DFT results

crystal & space group & method & remark & result \\
\hline
K2MgNi3O8 & C2/m & r2SCAN+rVV10 & - & unit cell volume 347.5 Å³; number of formula units Z 2; volume per atom 12.41 Å³ \\
NiPt2IrSi4 & Pm & LDA & - & unit cell volume 109.9 Å³; number of atoms in the cell 8 \\
SeS2 & P-3m1 & rev-vdW-DF2 & - & unit cell volume (Z = 1) 62.94 Å³ \\
A15 V3Ir & Pm-3n & BLYP & - & unit cell volume (8 atoms) 113.3 Å³; volume per atom 14.16 Å³ \\
In2SbAl2P5 & I-4m2 & GFN1-xTB (tight binding) & - & unit cell volume 490.2 Å³; number of formula units Z 2 \\
SnCdNa2S4 & Pmn21 & r2SCAN+rVV10 & - & unit cell volume (16 atoms) 424.5 Å³; volume per atom 26.53 Å³ \\
TaPtF6 & C2/m & rev-vdW-DF2 & - & unit cell volume 243.3 Å³; number of atoms in the cell 16; volume per atom 15.21 Å³ \\
Al3RuZr2 & R-3m & PET-OMAD-S (machine-learned potential) & - & unit cell volume (hexagonal axes, Z = 3) 301.0 Å³ \\
GdAuAs2 & Cmce & r2SCAN & - & unit cell volume (32 atoms) 666.2 Å³ \\
PbSiO4 & Cmmm & rMS-RPBEl & - & unit cell volume (Z = 2) 133.2 Å³ \\
ZrSc2SrO6 & R32 & MACE-MPA-0 (machine-learned potential) & - & unit cell volume (hexagonal axes) 389.1 Å³; number of formula units Z 3; volume per atom 12.97 Å³ \\
Co3Mn & P63/mmc & PBEsol & doubtful & unit cell volume 81.54 Å³; number of atoms in the cell 8 \\
In2ScY5O2 & Amm2 & HSE06 & - & unit cell volume 438.3 Å³; number of formula units Z 2 \\
Al3InSb3As & P3m1 & HSE06 & - & unit cell volume 231.9 Å³; number of formula units Z 1 \\
IrBi6O12 & R-3 & PBEsol & - & unit cell volume (hexagonal axes, Z = 3) 840.2 Å³ \\
AuInSb2 & P3m1 & PBEsol & - & unit cell volume 124.2 Å³; number of formula units Z 1; volume per atom 31.04 Å³ \\
SbTe2 & P21/c & r2SCAN+rVV10 & - & unit cell volume (24 atoms) 817.0 Å³ \\
ScLiO2 & I41/amd & r2SCAN & - & unit cell volume (16 atoms) 163.0 Å³ \\
scheelite-type WCaO4 & - & PET-OMAD-S (machine-learned potential) & - & unit cell volume 307.3 Å³; number of formula units Z 4 \\
AuLiCl2 & R-3m & r2SCAN & - & unit cell volume (hexagonal axes, 12 atoms) 257.4 Å³; volume per atom 21.45 Å³ \\
GaScZnSe3Te & P1 & SevenNet-l3i5 (machine-learned potential) & - & unit cell volume 204.7 Å³; number of formula units Z 1 \\
GdS2H & P21/m & r2SCAN+rVV10 & - & unit cell volume (Z = 2) 155.1 Å³ \\
C9H14O3 & P-1 & r2SCAN+rVV10 & - & unit cell volume 417.6 Å³; number of formula units Z 2; volume per atom 8.030 Å³ \\
PdMg2Eu & Cmcm & PBE & - & unit cell volume 383.7 Å³; number of atoms in the cell 16 \\